Calculated properties

formula, space group, theory, bulk modulus B [GPa], expt.
Al2V2S5, R-3m, r2SCAN+rVV10, 48, -
Zr5N6, C2/m, DFT-r2SCAN, 221, -
Zr6PtBi2, P-62m, DFT-r2SCAN, 117, -
NH4(HF)3F, R3c, r2SCAN+rVV10, 22, -
AlSb, F-43m, optB88-vdW, 50, bulk modulus = 59.2 GPa
AgAuIn2O4, P-6m2, DFT-r2SCAN, 133, -
Mn2FeZnC, P4/mmm, DFT-PBEsol, 161, -
Sr3Pt7Au2, R-3m, DFT-r2SCAN, 138, -
Zr6Ni16Ga7, Fm-3m, DFT-r2SCAN, 176, -
α-oxalic acid (C2H2O4), -, r2SCAN+rVV10, 24, -
Ti4TaC4, C2/m, DFT-r2SCAN, 222, -
BaIrPdGe2, I-4m2, DFT-r2SCAN, 67, -
Mg4Ag11Be, Cmcm, DFT-r2SCAN, 87, -
GaAlSe2, P-6m2, rVV10, 32, -
YFe, R-3m, r2SCAN+rVV10, 36, -
Li2HfN2, P-3m1, DFT-r2SCAN, 146, -
Sc8ZnCuSe2S4, C2/m, MACE-MPA-0 (machine-learned potential), 86, -
Li24TiNb7O32, Cm, DFT-r2SCAN, 103, -
V2Ru2PtAu3, Fmmm, SevenNet-l3i5 (machine-learned potential), 198, -
Mn2FeB2, Cmmm, DFT-r2SCAN, 212, -
IrPtNi2Al4, I4mm, MACE-MPA-0 (machine-learned potential), 189, -
MgB8H6, C2/m, DFT-r2SCAN, 26, -
MoNiPt2, I4/mmm, DFT-r2SCAN, 278, -
Sc4ZrRh, C2/m, DFT-r2SCAN, 75, -